Sn2Fe5B (I4/mcm); a learned potential, on slabs that it relaxed and DFT didn't; area-weighted surface energy of the Wulff shape (MLIP-relaxed slabs, no DFT relaxation): 1.32 J m-2; fractional contribution of the dominant facet family to the Wulff surface area, using MLFF-relaxed rather than DFT-relaxed slabs: 41 %; flatness of the Wulff construction from slabs optimized with a machine-learned interatomic potential and not with DFT: 1.06; elongation of the Wulff construction from slabs optimized with a machine learning interatomic potential but not with DFT: 1; Wulff particle sphericity Ψ (surface slabs relaxed by a machine-learning force field, not DFT): 0.97
Tl2Ti4O9 (C2/m); a learned potential, on slabs that it relaxed and DFT didn't; area-weighted surface energy of the Wulff shape (MLIP-relaxed slabs, no DFT relaxation): 0.45 J m-2; fractional contribution of the dominant facet family to the Wulff surface area, using MLFF-relaxed rather than DFT-relaxed slabs: 60 %; flatness of the Wulff construction from slabs optimized with a machine-learned interatomic potential and not with DFT: 2.91; elongation of the Wulff construction from slabs optimized with a machine learning interatomic potential but not with DFT: 1.22; Wulff particle sphericity Ψ (surface slabs relaxed by a machine-learning force field, not DFT): 0.70